Computed values

We ran r2SCAN on rhombohedral KSc4SbAs2Te2 (space group R-3m, rhombohedral) and found that its unit cell volume (hexagonal axes, 30 atoms) is 772.5 Å³. When tetragonal Y4Sn2N (space group I4/mmm, tetragonal) is calculated with optB86b-vdW, the unit cell volume is 345.2 Å³ and the number of atoms in the cell is 14. We ran PBEsol on tetragonal Sc2S (space group P4/nmm, tetragonal) and found that its unit cell volume is 120.0 Å³ and its number of formula units Z is 2. We ran r2SCAN+rVV10 on In2SbP (space group I-42d) and found that its volume of the unit cell is 474.9 Å³, its number of formula units Z is 4 and its volume per atom is 29.68 Å³. When rhombohedral Sc4Ru2PdGa (space group R-3m, rhombohedral) is calculated with r2SCAN, the volume of the unit cell (hexagonal axes) is 411.4 Å³ and the number of atoms in the cell is 24. When hexagonal Nb4Cu3 (space group P6/mmm, hexagonal) is calculated with PBEsol, the conventional cell volume (Z = 1) is 104.1 Å³. We ran PBEsol on monoclinic Ga3AlO6 (space group Cm, monoclinic) and found that its conventional cell volume (20 atoms) is 204.8 Å³. We ran r2SCAN on Co4IrPd4 (space group P63/mmc) and found that its cell volume is 239.0 Å³ and its number of formula units Z is 2.